Simulation summary

When half-Heusler TiIrSb is calculated with r2SCAN, the unit-cell volume is 231.1 Å³, the number of atoms in the cell is 12 and the volume per atom is 19.26 Å³.
We ran PET-MAD-S 1.6 (machine-learned potential) on ordered ZrIn0.5Al0.5 (P4/mmm, tetragonal) and found that its conventional cell volume (4 atoms) is 82.25 Å³ and its volume per atom is 20.56 Å³.
We ran PBEsol on IrPt3Sn8 (Pm-3m) and found that its unit-cell volume is 264.3 Å³ and its number of atoms in the cell is 12.
When Ni (Fm-3m) is calculated with PET-OMat-S (machine-learned potential), the unit-cell volume (4 atoms) is 43.06 Å³.
When Lu2 Te3 (Fddd, orthorhombic) is calculated with PBEsol, the cell volume is 2529 Å³ and the number of formula units Z is 16.
We ran PBE on Fe3Co3S8 (R-3m) and found that its unit cell volume (hexagonal axes) is 611.3 Å³ and its number of atoms in the cell is 42.
We ran r2SCAN on ordered In0.8Al0.2Sb (I-4m2, tetragonal) and found that its unit cell volume is 679.5 Å³ and its number of atoms in the cell is 20.
We ran SCAN+rVV10 on Ga2 I6 Sn1 (R3, rhombohedral) and found that its conventional cell volume (hexagonal axes) is 1082 Å³, its number of atoms in the cell is 27 and its volume per atom is 40.07 Å³.
When AsNO (Cc) is calculated with PBEsol, the volume of the unit cell is 181.9 Å³ and the number of atoms in the cell is 12.
We ran r2SCAN on Al1 Hf1 Lu1 O5 (Amm2, orthorhombic) and found that its unit cell volume is 415.1 Å³ and its number of atoms in the cell is 32.
We ran r²SCAN+rVV10 on CsSrPuCl6 (P-31c) and found that its unit cell volume (Z = 2) is 670.1 Å³.
When F10 K4 Zn3 (I4/mmm, tetragonal) is calculated with r²SCAN+rVV10, the cell volume is 470.9 Å³ and the number of atoms in the cell is 34.
We ran r²SCAN+rVV10 on Ag2 Ge1 Te4 Tl2 (Fmm2, orthorhombic) and found that its conventional cell volume is 1066 Å³, its number of atoms in the cell is 36 and its volume per atom is 29.61 Å³.
We ran PBEsol on C3 N1 Ti4 (Pm-3m, cubic) and found that its volume of the conventional unit cell is 77.79 Å³ and its number of atoms in the cell is 8.
When Ag1 In1 Pb2 (P-6m2, hexagonal) is calculated with LDA, the volume of the conventional unit cell is 209.1 Å³, the number of formula units Z is 2 and the volume per atom is 26.14 Å³.
When Au1 In1 Pd1 (I4mm, tetragonal) is calculated with PET-OMAD-S (machine-learned potential), the volume of the conventional unit cell is 103.3 Å³, the number of formula units Z is 2 and the volume per atom is 17.22 Å³.
We ran HSEsol on Ba1 Cd2 Sb2 (I4/mmm, tetragonal) and found that its cell volume (10 atoms) is 299.3 Å³ and its volume per atom is 29.93 Å³.
When Na2AgBiSb2 (P-4m2) is calculated with PBEsol, the unit cell volume is 170.3 Å³, the number of formula units Z is 1 and the volume per atom is 28.39 Å³.
When Li3NbSe2Te2 (Cmm2) is calculated with r2SCAN, the conventional cell volume is 535.0 Å³, the number of atoms in the cell is 16 and the volume per atom is 33.44 Å³.
When scheelite-type BaWO4 (I41/a) is calculated with PBE+D3, the unit-cell volume (Z = 4) is 405.1 Å³ and the volume per atom is 16.88 Å³.
We ran PET-OMat-S (machine-learned potential) on Cd1 Co1 Cr4 O8 (F-43m, cubic) (remark: not the ground state) and found that its volume of the conventional unit cell is 643.2 Å³, its number of formula units Z is 4 and its volume per atom is 11.49 Å³.
When Hg1 I1 (Pm-3m, cubic) is calculated with rev-vdW-DF2, the cell volume V (2 atoms) is 61.09 Å³.
When MgHg3Te4 (P-4m2) is calculated with PBEsol+U, the unit cell volume (8 atoms) is 274.5 Å³.
When N2 Nb1 Ti1 (I41/amd, tetragonal) is calculated with PET-OMAD-S (machine-learned potential), the unit cell volume (Z = 4) is 159.0 Å³.